DFT results

crystal	space group	case	method	remark	result
magnesium zinc telluride (Mg3Zn4Te7)	R3m, No. 160	-	DFT (r2SCAN)	-	hole mass (harmonic mean over directions) 0.351 m_e
Mg3ZnO4	Pmmm	Li on Zn's site, in the growth that favours it most	r2SCAN with HSE06 band edges	further charges may be stable	formation energy with Fermi level at valence band top (charge 0) 0.82 eV; formation energy with Fermi level at valence band top (charge -1) 1.61 eV
tritin tetroxide	P21/c, No. 14	under biaxial strain of +2.4% in the (100) plane	rVV10	-	energy relative to the unstrained cell 8.015 meV/atom; mean in-plane stress, positive in tension 3.000 GPa
YGa3 intermetallic	P63/mmc, No. 194	-	DFT (r2SCAN)	-	shear modulus 46 GPa; Young's modulus 116 GPa
LaGaB2O6	R-3	on the lattice of YGaB2O6	hybrid DFT (HSE06)	-	computed band gap 7.06 eV
Mn2CoZn	-	(110) film, about 8 Å thick, with Mg for the outermost Zn	DFT (r2SCAN)	-	density of states within about 0.2 eV of the Fermi level 0.557 states/eV per atom; spin polarisation near the Fermi level -34.12 %; largest spin moment on one atom 3.847 μB
barium ruthenium nickel arsenide (BaRuNiAs2)	I-4m2, No. 119	-	SevenNet-0 (machine-learned potential)	doubtful: it relaxed to a cell whose proportions differ from the given one's by over 8%; without LO-TO splitting	highest zone-center phonon frequency 214 cm⁻¹
lanthanum copper oxide (LaCuO3)	P4/mbm, No. 127	-	hybrid DFT (HSE06)	-	sizes of the largest moments within atomic spheres (Cu) 0.98 μB
AsIn5N2P2	R3m, No. 160	-	MACE-MPA-0 (machine-learned potential)	-	lowest optical phonon at the zone centre (negative if imaginary) 34.81 cm⁻¹
Ag2AuAl intermetallic	P4/mmm, No. 123	-	SOGGA	-	volume 16.1 Å³ per atom
O7P2Se	Pa-3, No. 205	-	DFT (r2SCAN)	-	electron density of states mass 4.0 m_e; effective density of conduction states at 300 K 2e+20 per cm³; distance to the next conduction band 0.00 eV; hole mass 5.9 m_e; hole density of states mass 20 m_e; effective density of valence states at 300 K 2.2e+21 per cm³
Al4SiC4	P63mc	interstitial Si	r2SCAN with HSE06 band edges	further charges may be stable	transition level above valence band (+2/+1) 1.85 eV; transition level below conduction band (+2/+1) 0.09 eV; transition level above valence band (+1/0) 1.91 eV; transition level below conduction band (+1/0) 0.02 eV
Hf4Ir7Ga6	Im-3m	-	DFT (r2SCAN)	-	mean Bader basin volume (Hf) 12.8 Å³; mean Bader basin volume (Ir) 20.0 Å³; mean Bader basin volume (Ga) 13.1 Å³
Cd2As3I	C2/c	electrons	HSE06 with spin–orbit coupling	-	highest power factor over relaxation time (with a coefficient of at least 100 microvolt per K, 300 K) 4.8 ×10¹⁰ W/(m K² s); highest power factor over relaxation time (with a coefficient of at least 100 microvolt per K, 600 K) 18 ×10¹⁰ W/(m K² s)
GaGeNSr2	P21/m, No. 11	lithium on the strontium site, Wyckoff 2e, x = 0.2, y = 0.25, z = 0.97	r2SCAN with HSE06 band edges	-	transition level above valence band (0/-1) 0.01 eV; transition level below conduction band (0/-1) 0.49 eV
Cs2F5ORbZr	I4mm, No. 107	-	r2SCAN shifted to the HSE06 gap	-	refractive index at long wavelengths 1.55; electronic permittivity 2.39; refractive index at 589 nm 1.56; birefringence at long wavelengths 0.069; birefringence at 589 nm 0.075; Abbe number 63
Co4Ni3	Immm	-	DFT (r2SCAN)	-	log moment slope with log volume 0.56; hydrostatic bulk modulus 218 GPa
AmFrO8Se2	P-1, No. 2	-	DFT (r2SCAN)	-	site moments (Am) 5.43 μB
PbIn2PuO8	Cmmm	-	DFT (r2SCAN)	-	electron mass (along a) 0.70 m_e; electron mass (along c) 1.1 m_e; electron mass (along b) 1.2 m_e
magnesium cadmium zinc oxide (MgCdZnO3)	Imm2, No. 44	-	rev-vdW-DF2	-	computed smallest direct gap 0.798 eV
cesium rubidium silver antimonide (Cs2RbAg3Sb2)	R-3m, No. 166	antimony-121 Mössbauer spectra	r2SCAN+rVV10	-	isomer shift against InSb (Sb) 0.80 mm/s; quadrupole coupling (Sb) -2.13 mm/s; field gradient Vzz (Sb) 4.86 ×10²¹ V/m²; field gradient's asymmetry (Sb) 0.00
Ag2S2SeSn	Cc, No. 9	-	DFT (r2SCAN)	-	density 5.16 g/cm³; energy above competing phases 7 meV/atom; cohesive energy 3.20 eV/atom
zirconium tin oxide (ZrSnO4)	I-4m2, No. 119	-	hybrid DFT (HSE06)	-	computed band gap 4.94 eV
Ca2CrO6Sb	P21/m, No. 11	-	r2SCAN+U	-	rms displacement at 298 K (Ca, a) 0.080 Å; rms displacement at 298 K (Ca, b) 0.079 Å; rms displacement at 298 K (Ca, c) 0.076 Å; rms displacement at 298 K (Cr, a) 0.056 Å; rms displacement at 298 K (Cr, b) 0.055 Å; rms displacement at 298 K (Cr, c) 0.056 Å
2H-copper aluminum oxide	-	n-type conduction	HSE06 with spin–orbit coupling	-	Seebeck coefficient at 600 K (doping 1e+18 per cm³) -566 μV/K; Seebeck coefficient at 600 K (doping 1e+19 per cm³) -369 μV/K; Seebeck coefficient at 600 K (doping 1e+20 per cm³) -189 μV/K; Seebeck coefficient at 600 K (doping 1e+21 per cm³) -108 μV/K
BrGaPo	P21/c, No. 14	magnesium on the gallium site	r2SCAN+rVV10 with HSE06 band edges	further charges may be stable	zero phonon line (electron capture at charge 0) 1.31 eV; relaxation energy (electron capture at charge 0) 0.57 eV; mean phonon energy (electron capture at charge 0) 14 meV; lower bound on the Huang Rhys factor (electron capture at charge 0) 42.0; classical barrier to nonradiative capture (electron capture at charge 0) 0.24 eV; emission peak if radiative (electron capture at charge 0) 0.74 eV
Na3LaO3	Pm-3m	-	DFT (r2SCAN)	-	net magnetic moment 0.00 μB per atom
a-La–Hf–Zr–O (23.9 at.% La, 11.2 at.% Hf, 2.2 at.% Zr and 62.7 at.% O)	-	-	r2SCAN+rVV10	a learned potential made the glass; this method failed its lab check; its conductivities tend to be low	Allen-Feldman thermal conductivity (600 K) 0.852 W/(m K)
HgPSb	P3m1, No. 156	-	r2SCAN+rVV10	-	interband ε2 (0.5 eV) 50; interband ε2 (0.75 eV) 31; interband ε2 (1 eV) 24; interband ε2 (1.25 eV) 22; interband ε2 (1.5 eV) 24; interband ε2 (2 eV) 33
YPtSn4 intermetallic	Cmcm, No. 63	-	DFT (r2SCAN)	-	volume 24.7 Å³ per atom
bismuth selenide (Bi3Se4)	R-3m, No. 166	-	PBEsol with spin–orbit coupling	-	plasma energy (a) 3.3 eV; plasma energy (c) 2.4 eV
MgIn2Se4	R-3m	holes	r2SCAN with spin–orbit coupling	The undoped crystal's own electrons and holes change the coefficient by 10 μV/K or more up to 10¹⁹ per cm³ at 900 K, and the second set's often at heavier doping and lower temperature too. Those values, of which some even have their sign reversed, hang on the gap, and on giving electrons and holes the same relaxation time. r2SCAN usually makes a gap too narrow. HSE06 gives these bands a gap of 1.17 eV	Seebeck coefficient at 300 K (doping 1e+18 per cm³) 526 μV/K; Seebeck coefficient at 300 K (doping 1e+19 per cm³) 330 μV/K; Seebeck coefficient at 300 K (doping 1e+20 per cm³) 156 μV/K; Seebeck coefficient at 300 K (doping 1e+21 per cm³) 81 μV/K